Computed values

Calculations on Nb3WCo2Si4 in C2, monoclinic with optB86b-vdW yield a unit-cell volume (20 atoms) of 277.1 Å³.

Calculations on ReFeCoGe in F-43m, cubic with TM yield a unit-cell volume of 197.1 Å³, a number of formula units Z of 4 and a volume per atom of 12.32 Å³.

Calculations on ZnFeCr4S8 in F-43m with GGA-PBEsol (remark: not the ground state) yield a unit-cell volume (Z = 4) of 955.9 Å³ and a volume per atom of 17.07 Å³.

Calculations on Cs4SnPb3Br12 in I4/m, tetragonal with r²SCAN yield a unit-cell volume (40 atoms) of 1615 Å³.

With r²SCAN, we obtain for B20 NiSi in P2_13, cubic a unit-cell volume of 89.05 Å³ and a number of formula units Z of 4.

Calculations on NiAl2 in Cmcm, orthorhombic with GGA-PBE yield a unit-cell volume (12 atoms) of 161.9 Å³.

With DFT-LDA, we obtain for MgIn3O in Pm-3m, cubic a unit-cell volume of 105.9 Å³ and a number of atoms in the cell of 5.

With HSE, we obtain for Nb5Pd in Cmmm a unit-cell volume (Z = 2) of 206.7 Å³ and a volume per atom of 17.22 Å³.

Calculations on Ag3NiIn2 in Pm, monoclinic with HSE (remark: doubtful: it relaxed to a cell whose proportions differ from the given one's by over 8%) yield a unit-cell volume (Z = 1) of 106.1 Å³.

Calculations on Ag2Ge5O8 in P2_1/c, monoclinic with r²SCAN yield a unit-cell volume (30 atoms) of 370.5 Å³ and a volume per atom of 12.35 Å³.

With PET-OMat-S (machine-learned potential), we obtain for CuSbTe in C2/c, monoclinic a unit-cell volume (24 atoms) of 605.9 Å³.

Calculations on TiNiGe in Pnma, orthorhombic with r²SCAN yield a unit-cell volume (12 atoms) of 164.5 Å³.

With r²SCAN+U, we obtain for triclinic FeVO4 in P-1 a unit-cell volume of 468.0 Å³ and a number of atoms in the cell of 36.

With HSE, we obtain for Mg2Mn2S3Se in R3m (remark: not the ground state) a unit-cell volume (hexagonal axes, 24 atoms) of 564.4 Å³.

Calculations on MgScNi in P-62m with GGA-PBEsol yield a unit-cell volume of 154.2 Å³ and a number of atoms in the cell of 9.

With rVV10, we obtain for AuCN in R3m, rhombohedral a unit-cell volume (hexagonal axes) of 167.4 Å³ and a number of formula units Z of 3.

With GGA-PBEsol, we obtain for YMoN2 in Pnma, orthorhombic a unit-cell volume of 187.0 Å³, a number of formula units Z of 4 and a volume per atom of 11.69 Å³.

With GGA-PBEsol, we obtain for Cs3Ag3Bi2 in P-6m2, hexagonal a unit-cell volume (Z = 1) of 311.6 Å³ and a volume per atom of 38.95 Å³.

With GGA-PBEsol, we obtain for La2NiLiSb4 in P-4m2, tetragonal a unit-cell volume (8 atoms) of 191.9 Å³ and a volume per atom of 23.99 Å³.

With GGA-PBE, we obtain for HfSiO4 in P6_3mc, hexagonal a unit-cell volume of 280.2 Å³, a number of formula units Z of 2 and a volume per atom of 23.35 Å³.

With SevenNet-0 (machine-learned potential), we obtain for Li2YbYF8 in I-4, tetragonal a unit-cell volume (24 atoms) of 295.0 Å³.

Calculations on In4GaNAs4 in I-4, tetragonal with HSE yield a unit-cell volume of 483.2 Å³, a number of atoms in the cell of 20 and a volume per atom of 24.16 Å³.

With HSE, we obtain for Zn3Ga in I4/mmm a unit-cell volume (8 atoms) of 127.1 Å³.

With PET-MAD-S 1.6 (machine-learned potential), we obtain for CuSnPTe in R3m, rhombohedral a unit-cell volume (hexagonal axes) of 309.5 Å³ and a number of atoms in the cell of 12.

With r²SCAN, we obtain for Ge3O4 in P4_2/mbc, tetragonal a unit-cell volume of 364.8 Å³ and a number of atoms in the cell of 28.

With r²SCAN, we obtain for Sr3Ni2H9 in I4/mmm, tetragonal a unit-cell volume of 296.5 Å³, a number of atoms in the cell of 28 and a volume per atom of 10.59 Å³.

Calculations on HfFeS2 in P-31m, trigonal with GGA-PBEsol (remark: not the ground state) yield a unit-cell volume (12 atoms) of 185.0 Å³ and a volume per atom of 15.42 Å³.

With PET-OMat-S (machine-learned potential), we obtain for SnGeN2 in R3m a unit-cell volume (hexagonal axes) of 215.5 Å³ and a number of atoms in the cell of 12.

Calculations on Bi in Fm-3m, cubic with PBEsol+SOC yield a unit-cell volume of 123.7 Å³ and a number of atoms in the cell of 4.

Calculations on TaSi3C2Ge2 in P3m1, trigonal with PET-MAD-S 1.6 (machine-learned potential) yield a unit-cell volume (8 atoms) of 114.8 Å³.

With MACE-MPA-0 (machine-learned potential), we obtain for Pb2Si2CGe3 in Pmm2 a unit-cell volume of 182.1 Å³ and a number of formula units Z of 1.

Calculations on CaYGe2 in C2/m, monoclinic with r²SCAN yield a unit-cell volume of 380.8 Å³ and a number of formula units Z of 4.